Simulation summary

EuKGeS4 (space group P21)
functional: DFT-HSE06
total spin moment: 6.00 μB per formula unit

ZnBi2Cl4 (space group R-3c)
functional: r2SCAN+rVV10
total spin moment: 0.00 μB per formula unit